Simulation summary

NaCl-type ZrS / PBE / volume of the conventional unit cell (Z = 4): 143.5 Å³
Zr2S3Se (Pmn21, No. 31) / r2SCAN+D3(BJ) / volume of the conventional unit cell: 285.6 Å³ / number of formula units Z: 2
CrB-type VB (Cmcm, No. 63) / PBE / volume of the conventional unit cell (8 atoms): 73.17 Å³
rock-salt HgTe (Fm-3m, No. 225) / r2SCAN / volume of the conventional unit cell (8 atoms): 226.6 Å³
rock-salt TlBr (Fm-3m) / PW91 / volume of the conventional unit cell: 299.8 Å³ / number of formula units Z: 4 / volume per atom: 37.48 Å³
Al3Ag (Pm-3m, No. 221) / PBE / volume of the conventional unit cell (Z = 1): 67.80 Å³ / volume per atom: 16.95 Å³
ZnBeTe2 (Cm, No. 8) / PET-OMAD-S (machine-learned potential) / volume of the conventional unit cell (Z = 4): 398.7 Å³
In4AlN4As (I-4m2) / PBEsol / volume of the conventional unit cell: 326.6 Å³ / number of atoms in the cell: 20 / volume per atom: 16.33 Å³
Pd6CrHf (P4/mmm, No. 123) / r2SCAN / volume of the conventional unit cell: 122.9 Å³ / number of formula units Z: 1
zinc-blende InSb / PBE / volume of the conventional unit cell (8 atoms): 291.9 Å³
AlGaCu2O4 (C2/m, No. 12) / MACE-MPA-0 (machine-learned potential) / volume of the conventional unit cell: 174.3 Å³ / number of formula units Z: 2
Al2PAs (Ima2, No. 46) / GFN1-xTB (tight binding) / volume of the conventional unit cell: 686.2 Å³ / number of atoms in the cell: 32
InB2N3 (Cmc21, No. 36) / PBEsol / volume of the conventional unit cell: 195.3 Å³ / number of formula units Z: 4
WCuNdKO6 (P21, No. 4) / HSE06 / volume of the conventional unit cell (Z = 2): 267.4 Å³
Tl(CN)2 (I41/a) / r2SCAN / volume of the conventional unit cell (Z = 8): 847.6 Å³
CaScMg4Cu4 (P-1) / PBEsol / volume of the conventional unit cell (Z = 1): 194.9 Å³ / volume per atom: 19.49 Å³
FeCuO3 (P2/m, No. 10) / r2SCAN+U / volume of the conventional unit cell: 50.55 Å³ / number of atoms in the cell: 5
MoTi2C2O (P63/mmc, No. 194) / PBEsol / volume of the conventional unit cell: 117.5 Å³ / number of formula units Z: 2
Ga4SeTe5 (R-3m, No. 166) / optB88-vdW / volume of the conventional unit cell (hexagonal axes, 30 atoms): 823.8 Å³
Li2CaTa2O7 (I4/mmm) / PBEsol / volume of the conventional unit cell (24 atoms): 279.8 Å³
IrCo3Ti4As4 (P-43m, No. 215) / PBEsol / volume of the conventional unit cell (12 atoms): 179.0 Å³
In2GaAl2N5 (R3m) / PBE / volume of the conventional unit cell (hexagonal axes): 388.7 Å³ / number of formula units Z: 3
HgPbS2 (P-3m1, No. 164) / PBEsol / volume of the conventional unit cell: 93.13 Å³ / number of atoms in the cell: 4
CrGaSbO6 (P42nm, No. 102) / r2SCAN+U / volume of the conventional unit cell: 185.6 Å³ / number of formula units Z: 2